First-principles data

crystal; space group; method; remark; result
λ-CoO₂; -; r2SCAN; -; "unit-cell volume 485.8 Å³; number of atoms in the cell 48"
ScInS₂; P6₃/mmc; r2SCANh; -; "volume of the unit cell 180.3 Å³; number of atoms in the cell 8"
Ca₂MgP₂; Cmc2₁; r2SCAN; -; unit-cell volume (20 atoms) 471.4 Å³
Th₆IrAl₂; I4/m; PBE; -; "cell volume 979.9 Å³; number of atoms in the cell 36; volume per atom 27.22 Å³"
Ge₃SnSi₂N₈; Pm; PET-OMat-S+D3(BJ) (machine-learned potential); -; "conventional cell volume 173.3 Å³; number of atoms in the cell 14"
Ca7Si2As2; Fd-3m; r2SCAN+rVV10; -; unit cell volume (Z = 8) 2746 Å³
Cd8SSeTe6; Pmm2; PET-OMAD-S (machine-learned potential); -; unit cell volume (16 atoms) 513.7 Å³
Mg₁₂TeS₁₁; P2/m; r2SCAN; -; "cell volume (24 atoms) 439.7 Å³; volume per atom 18.32 Å³"
Al6MoO12; R-3; r2SCAN; -; "cell volume (hexagonal axes) 514.1 Å³; number of atoms in the cell 57; volume per atom 9.020 Å³"
RuSi₂; Fm-3m; optB88-vdW; -; "conventional cell volume 190.2 Å³; number of formula units Z 4"
Ag₄Zn₂Al; Cmmm; HSE03; -; conventional cell volume (14 atoms) 246.2 Å³
SiC; P-3m1; r2SCAN; -; "volume of the conventional unit cell (Z = 6) 126.6 Å³; volume per atom 10.55 Å³"
FeS; P-62m; r2SCAN+rVV10; -; volume of the conventional unit cell (Z = 6) 178.2 Å³
VWC2; P-6m2; r2SCAN; -; "cell volume (Z = 4) 155.8 Å³; volume per atom 9.740 Å³"
TmNi9Sn2; P4/mbm; PBE; -; "unit-cell volume (24 atoms) 324.0 Å³; volume per atom 13.50 Å³"
Cr₃MnAl₂; P4mm; r2SCAN; -; "volume of the conventional unit cell 81.90 Å³; number of formula units Z 1"
Suzuki phase Li₆MgF₈; -; PBE; -; "unit-cell volume 585.3 Å³; number of atoms in the cell 60; volume per atom 9.755 Å³"
Pd₆Ag₅Sb; Immm; r2SCAN; -; "cell volume V (24 atoms) 392.9 Å³; volume per atom 16.37 Å³"
Ta2Cr3Co; R-3m; HSE06; doubtful; "volume of the unit cell (hexagonal axes, Z = 3) 248.1 Å³; volume per atom 13.78 Å³"
Pb₂OsBr₆; Fm-3m; r2SCAN+rVV10; -; "unit cell volume 975.6 Å³; number of atoms in the cell 36"
HfHgS₂; R-3m; PBE0; -; "unit cell volume (hexagonal axes, Z = 3) 361.3 Å³; volume per atom 30.11 Å³"
ZnGeN₂; R-3m; PBEsol; -; unit-cell volume (hexagonal axes, 12 atoms) 113.8 Å³
Ca₃Ru; Cmmm; r2SCAN; -; "unit-cell volume 1170 Å³; number of formula units Z 8"
LaCeAl2Sn2; P-6m2; PET-OMat-S (machine-learned potential); -; unit-cell volume (12 atoms) 314.3 Å³